First-principles data

Ag$_{16}$HgZn$_7$Si$_8$Se$_{32}$ in #82 by r2SCANh → calculated band-gap energy 1.92 eV
cadmium gallium bromide (CdGa$_2$Br$_6$) in #15 by r2SCAN+rVV10 shifted to the HSE06 gap → direct-transition absorption onset at α = 1 × 10⁴ cm⁻¹ 3.72 eV, calculated E$_{onset}$ − E$_g$ 0.03 eV, direct-transition absorption onset at α = 10 × 10⁴ cm⁻¹ 3.96 eV, α$_{dir}$(589 nm) 0.00 per μm, ideal solar cell efficiency η (thickness L = 0.5 μm, direct absorption) 0.5 %
LuMoO4Cl in P-1 by r2SCAN → bulk/shear modulus ratio 2.61, longitudinal speed of sound 4.63 km s⁻¹, shear wave velocity 2.33 km s⁻¹, average sound speed v$_{avg}$ 2.61 km s⁻¹, Debye temp. 304 K, lower limit of lattice thermal conductivity 0.79 W/m-K
ScAsO$_4$·H$_2$O in #2 by r2SCAN shifted to the HSE06 gap → n(0) 1.70, ε$_∞$ 2.90, refractive index at a wavelength of 589 nm 1.72, birefringence in the long-wavelength limit 0.034, optical anisotropy Δn (589 nm) 0.036, ν$_d$ 52
magnesium nickel thorium nitride (MgNiTh$_2$N$_4$) in #25 by r2SCAN → N(E) within ~0.2 eV of E$_F$ 0.201 states/eV per atom
Sn4Se3S3 in P2/m by rVV10 → V/N 25.6 Å³ per atom
YAP (YAlO$_3$), Al-on-Y antisite by HSE06 (remark: further charges may be stable) → (0/2+) level relative to the valence band maximum 0.85 eV, (0/2+) level's depth below the conduction band minimum 6.58 eV, (2-/0) level relative to the valence band maximum 6.11 eV, (2-/0) level's depth below the conduction band minimum 1.32 eV
calcium yttrium telluride (Ca$_5$YTe$_6$) in #12 by r2SCAN+rVV10 → Ca 3d contribution to N(E$_F$) in states per eV per Ca atom 0.29, Y 4d contribution to N(E$_F$) in states per eV per Y atom 1.00, Te 5s contribution to N(E$_F$) in states per eV per Te atom 0.001, Te 5p contribution to N(E$_F$) in states per eV per Te atom 0.027
Ta-Ru compound Ta$_3$Ru in #63 by HSE06 → N(E) within ~0.2 eV of E$_F$ 0.369 states/eV per atom
yttrium silicide (YSi$_3$) in #139, (001) facet, terminated by a half layer of Y over Y by r2SCAN → outward relaxation of surface Y atoms relative to the slab center -0.29 Å
amorphous Zn66Al34 oxide by r2SCAN+rVV10 (remark: a learned potential made the glass) → average Z*(Al) 2.68 e, average Z*(O) -1.93 e, average Z*(Zn) 2.04 e
Y-Zn-Al compound Y$_2$ZnAl$_3$ in #194 by r2SCAN → interband part of Im ε(ω) at a photon energy of 0.5 eV 59, interband part of Im ε(ω) at a photon energy of 0.75 eV 46, interband part of Im ε(ω) at a photon energy of 1 eV 30, interband part of Im ε(ω) at a photon energy of 1.25 eV 19, interband part of Im ε(ω) at a photon energy of 1.5 eV 17, interband part of Im ε(ω) at a photon energy of 2 eV 21
palladium platinum boride (Pd$_3$PtB) in #74 by r2SCAN → intraband plasma frequency 5.05 eV, Fermi velocity v$_F$ (rms) 6.41 ×10⁵ m/s, product of electrical resistivity ρ and carrier mean free path λ 12.8 ×10⁻¹⁶ Ω m², ω$_p$,min 4.92 eV, ω$_p$,max 5.30 eV, ρ$_{0λ}$ along the best axis 11.3 ×10⁻¹⁶ Ω m²
KGdW2O8 in C2/c, at 300 K by r2SCAN → median free path ℓ of the phonons that carry heat 12 nm, median group velocity of heat-carrying phonons 2.2 km s⁻¹, median τ of heat-carrying phonons 5.9 ps
gallium chromium titanium oxide (GaCrTiO$_6$) in #102 by r2SCAN+U → formation enthalpy -2.29 eV atom⁻¹
Mn$_2$Fe(CN)$_6$ in #162, at T = 300 K by r2SCAN → constant-volume volumetric heat capacity ρc_v 2.14 MJ/(m³ K)